Computed values

Sc3GaS (Pnma) / r2SCAN meta-GGA / free-carrier plasma frequency: 2.18 eV / Fermi velocity vF (rms): 2.68 ×10⁵ m/s / figure of merit ρ0λ: 31.8 ×10⁻¹⁶ Ω m² / lowest plasma frequency ωp: 0.86 eV / plasma frequency along the direction where it is highest: 3.52 eV / ρ0λ along the best axis: 13.0 ×10⁻¹⁶ Ω m²
PtVS4 (P1) / r2SCAN+rVV10 / elastic constant C44: 7.7 GPa / elastic constant C55: 10.0 GPa / elastic constant C66: 48.6 GPa / elastic constant C14: 0.5 GPa / elastic constant C15: -0.2 GPa / elastic constant C16: 0.8 GPa
Rb2CdZn2O4 (C2/m), (110) surface, 6.5 Å film / r2SCAN meta-GGA / surface IP: 4.14 eV
BiSF (Pnma), holes / HSE06 with spin–orbit coupling / highest power factor normalised by the relaxation time at 300 K: 35 ×10¹⁰ W/(m K² s) / highest power factor normalised by the relaxation time at 600 K: 59 ×10¹⁰ W/(m K² s) / highest power factor normalised by the relaxation time at 900 K: 70 ×10¹⁰ W/(m K² s)
PtCu5Al4 (P3m1) / DFT (PBEsol) / cell volume per atom: 13.5 Å^3/atom
CeY2In3Te6 (C2/m) / r2SCAN+rVV10 / conduction-band effective mass: 6.90 m0
V2Te2O9 (Fdd2) / r2SCAN meta-GGA / number of electrons in occupied 3d states per V atom: 2.9 / V 3d-band center vs. VBM (occupied states): -3.30 eV / number of electrons in occupied 5s states per Te atom: 1.4 / Te 5s-band center vs. VBM (occupied states): -7.71 eV / number of electrons in occupied 5p states per Te atom: 1.8 / Te 5p-band center vs. VBM (occupied states): -4.12 eV
Pd(111)/GeS(100) stack / r2SCAN+rVV10 with HSE06 band edges (remark: this method failed a lab check: a barrier's change between two metals on one substrate) / n-SBH: 0.83 eV / p-SBH: 0.85 eV
LaCuTeS (P21/c) / AMSET without the carriers' screening of phonons (r2SCAN's bands fitted to HSE06's, with spin-orbit coupling) / ratio of POP to total scattering rate for holes in the pristine crystal at T = 600 K: 99 % / thermoelectric power factor (PF) anisotropy ratio, best/worst axis, with hole doping optimized for the best axis (AMSET, T = 600 K): 1.7 / maximum p-type power factor along the best axis at 600 K from AMSET: 10.9 μW/(cm K²) / AMSET electrical conductivity at 600 K for a hole concentration of 10¹⁹ cm⁻³: 31 S/cm / AMSET-calculated mobility at 600 K for a hole concentration of 10¹⁹ cm⁻³: 19 cm²/Vs
Ba3Zr2MoO9 (C2/m) / r2SCAN+U shifted to the HSE06 gap / calculated absorption onset relative to the band gap: 1.89 eV / direct absorption edge (α = 10 μm⁻¹): 3.18 eV / linear absorption coefficient (direct transitions, 589 nm): 0.069 per μm / ideal solar cell efficiency for a 0.5 μm thick absorber with direct absorption only: 1.9 %
NaMn(SeO4)2 (C2/m) / r2SCAN shifted to the HSE06 gap / direct absorption edge (α = 1 μm⁻¹): 2.96 eV / calculated absorption onset relative to the band gap: 0.03 eV / direct absorption edge (α = 10 μm⁻¹): 4.61 eV / linear absorption coefficient (direct transitions, 589 nm): 0.00 per μm / ideal solar cell efficiency for a 0.5 μm thick absorber with direct absorption only: 1.3 %
KCuAm2S4 (Cmcm) / r2SCAN meta-GGA / average atomic basin volume of potassium from Bader analysis: 20.9 Å³ / average atomic basin volume of copper from Bader analysis: 13.4 Å³ / average atomic basin volume of americium from Bader analysis: 20.2 Å³ / average atomic basin volume of sulfur from Bader analysis: 29.1 Å³
Tl2TiBr6 (C2/m) / DFT (PBEsol) / conduction-band effective mass: 1.53 m0
LaY2H6 (Immm) / r2SCAN meta-GGA / density: 4.64 g cm⁻³ / E_compound − E_competing phases: 19 meV/atom / cohesive energy of the solid: 3.67 eV/atom / DOS at EF: 0.26 per eV per atom
FeSbAs (P21/c) / r2SCAN meta-GGA / E_form: -0.02 eV/atom
Ti2In (P-3m1) / r2SCAN meta-GGA / bulk modulus: 104 GPa